First-principles data

1. NbGa in Cmcm: r²SCAN unit-cell volume (8 atoms) 131.8 Å³
2. MgHgSe2 in Pm: GGA-PBEsol unit-cell volume 330.1 Å³, number of formula units Z 3
3. Zn6P3IBr2 in P31m: r²SCAN unit-cell volume (Z = 1) 297.9 Å³
4. ZrIr in Cmcm: r²SCAN unit-cell volume (Z = 8) 282.7 Å³
5. Mg5Ag in R32: LDA unit-cell volume (hexagonal axes, 18 atoms) 350.5 Å³, volume per atom 19.47 Å³
6. Ti2NbTe2 in I4/mmm: HSE06+D3(BJ) unit-cell volume 196.6 Å³, number of atoms in the cell 10
7. YZnGa5 in P4/mmm: r2SCAN+SOC unit-cell volume 132.0 Å³, number of formula units Z 1
8. HfO2 in Pa-3: LDA unit-cell volume (12 atoms) 133.0 Å³
9. Ti4C2Bi3 in Immm: r2SCAN+rVV10 unit-cell volume 358.2 Å³, number of atoms in the cell 18
10. Pd4PtIn2Al in Pbam: r2SCAN+rVV10 unit-cell volume 251.8 Å³, number of atoms in the cell 16
11. PdSe2 in Pa-3: HSE06+D3(BJ) unit-cell volume (12 atoms) 228.3 Å³
12. Cd3In in Pm-3m: GGA-PBE unit-cell volume 95.80 Å³, number of formula units Z 1
13. MgSb2O6 in P42/mnm: PET-OMat-S+D3(BJ) (machine-learned potential) unit-cell volume 205.7 Å³, number of formula units Z 2
14. Zr11Ga5 in I422: GGA-PBE unit-cell volume (32 atoms) 660.8 Å³
15. AuIn2 in I4/mcm: r²SCAN unit-cell volume 266.4 Å³, number of atoms in the cell 12
16. BaN6 in P21/m: PET-OMAD-S (machine-learned potential) unit-cell volume 222.6 Å³, number of atoms in the cell 14
17. MgZnCdHgSe4 in I-4: GGA-PBEsol unit-cell volume 419.8 Å³, number of atoms in the cell 16, volume per atom 26.24 Å³
18. Gd3Al5O12 in P-3m1: r²SCAN unit-cell volume 227.4 Å³, number of atoms in the cell 20, volume per atom 11.37 Å³
19. In3GaP4 in Amm2: PBE+D3(BJ) unit-cell volume (16 atoms) 386.8 Å³, volume per atom 24.18 Å³
20. Zr3Rh2PdAlIn2 in Amm2: SevenNet-l3i5 (machine-learned potential) unit-cell volume 346.1 Å³, number of formula units Z 2, volume per atom 19.23 Å³
21. BaSrCa2S8 in P2: r²SCAN unit-cell volume 308.8 Å³, number of formula units Z 1, volume per atom 25.73 Å³
22. Mn5Rh4Au4Sn in P4/nmm: r²SCAN unit-cell volume (Z = 2) 436.2 Å³, volume per atom 15.58 Å³
23. D022 NbPd3 in I4/mmm: r²SCAN unit-cell volume 123.2 Å³, number of atoms in the cell 8
24. SrZn2F6 in P-31m: r²SCAN unit-cell volume 127.2 Å³, number of atoms in the cell 9
25. Li2UCl5 in Pmmn: r2SCAN+U unit-cell volume 389.1 Å³, number of formula units Z 2, volume per atom 24.32 Å³
26. CsCuGeF6 in P312: HSE unit-cell volume (Z = 1) 170.5 Å³
27. In4Ga2Sb3As3 in P3m1: AM05 unit-cell volume 356.7 Å³, number of formula units Z 1
28. CaYSn2 in Amm2: r²SCAN unit-cell volume 229.0 Å³, number of formula units Z 2
29. CaCu2Si2 in I4/mmm: PET-MAD-S 1.6 (machine-learned potential) unit-cell volume (Z = 2) 160.1 Å³, volume per atom 16.01 Å³
30. TlBiCl6 in C2/m: vdW-DF3-opt2 unit-cell volume (Z = 2) 452.5 Å³, volume per atom 28.28 Å³
31. HfNiSiAs in P4/nmm: r²SCAN unit-cell volume 121.8 Å³, number of formula units Z 2, volume per atom 15.22 Å³
32. NbRuWTe6 in Pmn21: r2SCAN+rVV10 unit-cell volume 931.3 Å³, number of atoms in the cell 36